DFT results

r2SCAN meta-GGA run on TiW in Pmma finished: unscreened plasma frequency = 4.30 eV, RMS Fermi velocity = 3.28 ×10⁵ m/s, bulk resistivity × electron mean free path = 9.19 ×10⁻¹⁶ Ω m², ωp,min = 1.61 eV, maximum plasma frequency = 5.15 eV, ρλ along the most favorable axis = 6.42 ×10⁻¹⁶ Ω m²
DFT (PBEsol) run on Ga4PAs3 in I-42m, #121 finished: Hill shear modulus = 45.52 GPa, polycrystalline Young's modulus (Hill) = 113.1 GPa, elastic tensor component C11 = 115.5 GPa, elastic tensor component C12 = 51.73 GPa, elastic tensor component C13 = 51.94 GPa
r2SCAN+U run on MnCr2RuO8 in Cmmm finished: largest magnetic moment from the spin density integrated over an atomic sphere = 2.64 μB
r2SCAN with HSE06 band edges run on AgCd2GaS4 in I-42m, Cd on Ga's site finished: (0/-) defect level above the top of the valence band = 0.18 eV, (0/-) defect level below the bottom of the conduction band = 1.92 eV
r2SCAN meta-GGA run on Sr2Pt6GeSi in C2/m finished: unscreened Drude plasma energy = 3.57 eV, minimum unscreened ħω_p over polarizations = 3.19 eV, lowest plasmon frequency = 12.13 eV, quasi-static Q_LSPR (−ε1/ε2) at 633 nm = 0.02, solar absorptance of an opaque sample = 44 %, visible light transmittance of a 10 nm film = 25 %
r2SCAN meta-GGA run on Cu3Au3Al2 in Immm finished: cell volume per atom = 15 A^3/atom
PBEsol+SOC run on TaCrSrBaO6 in F-43m, #216, at 8 GPa (remark: not the ground state) finished: calculated band gap Eg = 0.6 eV
r2SCAN+rVV10 run on BaAl2O4 in P6322 finished: shear modulus G = 43 GPa, tensile modulus = 113 GPa
r2SCAN meta-GGA run on chalcopyrite zinc germanium dinitride, at a temperature of 600 K finished: force from third-order IFCs as % of that from second-order IFCs at classical thermal displacements = 20, percentage contribution of four-phonon processes to the scattering of heat-carrying phonons = 8, percentage contribution of tunneling to thermal conductivity = 2
r2SCAN meta-GGA run on ZnPt3Y4 in Pmm2, #25 finished: DOS(EF) (with SOC) = 0.55 per eV per atom, cohesive energy per atom with spin-orbit coupling (SOC) = 5.25 eV per atom
HSE06+BSE run on ZrSrAs2O8 in C2/m, #12, at 4 GPa finished: ground-state direct-exciton binding energy = 0.873 eV, energy of the lowest optically active exciton = 4.755 eV, n_BSE(589 nm) = 1.914
HSE06 hybrid DFT run on SnHgCs2S4 in P2/c, #13 finished: calculated band gap Eg = 3.0 eV
r2SCAN meta-GGA run on Nb3VMn2 in P4/mmm finished: Nb 4d contribution to N(EF) in states per eV per Nb atom = 0.28, V 3d contribution to N(EF) in states per eV per V atom = 1.00, Mn 3d contribution to N(EF) in states per eV per Mn atom = 0.44
r2SCAN meta-GGA run on HgCa2AsP in Cmc21, #36 finished: energy above the convex hull = 17 meV per atom, E_coh per atom = 3.19 eV per atom, mass per unit volume = 5.23 g cm⁻³, formation energy E_f calculated with spin–orbit coupling (SOC) = -1.030 eV per atom
r2SCAN+SOC run on perovskite bismuth indate in Pna21, #33, conduction electrons finished: thermoelectric power at 900 K and a carrier density of 1e+18 cm⁻³ = -783 uV/K, thermoelectric power at 900 K and a carrier density of 1e+19 cm⁻³ = -585 uV/K, thermoelectric power at 900 K and a carrier density of 1e+20 cm⁻³ = -386 uV/K, thermoelectric power at 900 K and a carrier density of 1e+21 cm⁻³ = -190 uV/K
r2SCAN meta-GGA run on Al3Rh2Ca2 in C2/m, #12 finished: unscreened plasma frequency = 3.91 eV, RMS Fermi velocity = 5.32 ×10⁵ m/s, bulk resistivity × electron mean free path = 18.0 ×10⁻¹⁶ Ω m², ωp,min = 2.89 eV, maximum plasma frequency = 4.90 eV, ρλ along the most favorable axis = 12.6 ×10⁻¹⁶ Ω m²
r2SCAN meta-GGA run on chromium monophosphide (CrP) in Pnma, #62 finished: unscreened plasma frequency = 0.98 eV, RMS Fermi velocity = 1.62 ×10⁵ m/s, bulk resistivity × electron mean free path = 98.8 ×10⁻¹⁶ Ω m², ωp,min = 0.88 eV, maximum plasma frequency = 1.14 eV, ρλ along the most favorable axis = 76.3 ×10⁻¹⁶ Ω m²
r2SCAN+rVV10 run on K6Si2OS6 in P21/c finished: mean K Bader volume = 21.8 Å³, mean Si Bader volume = 4.8 Å³, mean O Bader volume = 16.3 Å³, mean S Bader volume = 37.9 Å³
HSE06 hybrid DFT run on hexagonal trilithium phosphide in P63/mmc, #194, substitutional Se on the P site (SeP) finished: (+/0) defect level above the top of the valence band = 1.27 eV, (+/0) defect level below the bottom of the conduction band = 0.04 eV
HSE06 hybrid DFT run on Al3InN4 in Cm, #8 finished: calculated direct band gap = 3.50 eV, calculated Eg (with SOC) = 3.50 eV
r2SCAN meta-GGA run on ZnPdCoHf in F-43m, #216 finished: interband ε2 at 3 eV = 9.7, interband ε2 at 5 eV = 10
r2SCAN+rVV10 run on lithium scandium bromide (Li3ScBr6) in C2, #5 finished: energy above the convex hull = 3 meV per atom, E_coh per atom = 3.62 eV per atom, mass per unit volume = 3.74 g cm⁻³
r2SCAN+SOC run on alpha-mercuric sulfide finished: Seebeck coefficient at zero doping and 900 K with 1/τ(E) ∝ DOS(E) = -921 uV/K
r2SCAN meta-GGA run on Sr2CuO4 in I4/mmm finished: Sr 4d contribution to N(EF) in states per eV per Sr atom = 0.011, Cu 3d contribution to N(EF) in states per eV per Cu atom = 0.25, O 2p contribution to N(EF) in states per eV per O atom = 0.23
r2SCAN with HSE06 band edges run on olivine-type Mg2SiS4, substitutional Al on the Si site (AlSi) (remark: further charges may be stable) finished: free-to-bound emission linewidth at room temperature (electron capture in charge state 0) = 0.49 eV
r2SCAN meta-GGA run on Heusler Rh2MnSn in Fm-3m finished: E_f = -0.6 eV per atom
r2SCAN meta-GGA run on RhNaK2F6 in Fm-3m, #225 finished: electron DOS effective mass = 4.7 m₀, effective conduction band density of states (300 K) = 2.6e+20 per cm³, gap to the next-higher conduction band = 0.28 eV, hole effective mass mp* = 9.7 m₀, hole DOS effective mass = 29 m₀, effective valence band density of states (300 K) = 3.8e+21 per cm³
r2SCAN+U run on OsMn2BiO8 in Cmmm, #65 finished: unscreened plasma frequency = 1.57 eV, RMS Fermi velocity = 2.39 ×10⁵ m/s, bulk resistivity × electron mean free path = 50.7 ×10⁻¹⁶ Ω m², ωp,min = 1.44 eV, maximum plasma frequency = 1.76 eV, ρλ along the most favorable axis = 41.8 ×10⁻¹⁶ Ω m²
r2SCAN+U run on Mn4OF6 in P42/nmc, #137 finished: unsigned quadrupole coupling constant (QCC) of O = 0.449 MHz, O NQR frequency ν_NQR (highest line) = 0.135 MHz
r2SCAN meta-GGA run on Mo4Sm2O15 in P-1, #2 finished: effective mass of holes in a direction inclined at 17° to [10−1] = 16 m₀, effective mass of holes in a direction inclined at 7° to [101] = 46 m₀
r2SCAN+U run on dicobalt chloride trihydroxide (Co2(OH)3Cl) in C2/m, #12 finished: nearest-neighbour bond length d(O–H) = 0.97 Å, nearest-neighbour bond length d(Co–O) = 2.05 Å, nearest-neighbour bond length d(H–Cl) = 2.30 Å
r2SCAN meta-GGA run on AlCuPt2La in I-4m2, #119 finished: Fermi-level density of states = 0.41 per eV per atom